tetragonal Ti3Se2 (I4/mmm) by r²SCAN+rVV10 -> calculated energy gap 0.0 eV
tetragonal BaMn2AsP (I4mm) by r2SCAN -> conduction-band effective mass 0.36 m₀
tetragonal Mg3VRh4 (P4/mmm), (110) face, 4.3 Å slab by HSE06 -> work function φ 3.8 eV
tetragonal ScPt5Al2 (I4/mmm) by r2SCAN -> EFG tensor eigenvalue Vzz for Sc 0.16 ×10²¹ V/m², EFG asymmetry parameter η at the Sc site 0.00, Sc quadrupolar coupling magnitude 0.839 MHz, highest-frequency Sc NQR line 0.180 MHz, EFG tensor eigenvalue Vzz for Al -0.64 ×10²¹ V/m², EFG asymmetry parameter η at the Al site 0.00
CaAg2S2 (P-3m1) by r2SCAN -> G 29 GPa, E 76 GPa
FrNbV2O8 (P-3m1) by r²SCAN+U -> ΔHf -2.6 eV per atom
monoclinic Rb2Tb2PuS6 (C2/m) by r²SCAN+rVV10 -> b-axis hole effective mass 1.4 m₀, a-axis hole mass mh,a 1.7 m₀, hole effective mass perpendicular to the ab plane 14 m₀
orthorhombic CaYPdPt (Amm2) by r2SCAN -> Bader partial charge averaged over Ca sites 1.36 e, Bader partial charge averaged over Y sites 1.72 e, Bader partial charge averaged over Pd sites -1.32 e, Bader partial charge averaged over Pt sites -1.76 e
triclinic CuAg3C4N4S4 (P1) by PET-OMAD-S (machine-learned potential) -> lowest optical phonon frequency at Γ (imaginary shown as negative) 22.16 cm-1
trigonal K3YOs2O9 (P-3m1), 189Os Mössbauer spectroscopy by r2SCAN -> Os Mössbauer isomer shift with respect to the ¹⁸⁹Ir source -0.83 mm/s
tetragonal Hf2FeAg (P4/mmm) by r2SCAN -> absolute local spin moment on Hf including SOC 0.26 μB, absolute local spin moment on Fe including SOC 1.67 μB
Ti3WNi2 (P4/mmm) by r2SCAN -> real part of the relative permittivity at 633 nm 0.41, ε″(633 nm) 25